Computed values

| Crystal | Symmetry | Method | Hole Frohlich coupling | Hole polaron binding [meV] | Hole polaron mass [m_e] | Mean longitudinal polar phonon [meV] |
|---|---|---|---|---|---|---|
| Cu2BaS2 | Pnma | r2SCAN | 1.36 | 37 | 0.94 | 26 |
| BiZn2VO6 | P-1 | r2SCAN | 4.82 | 259 | 13 | 50 |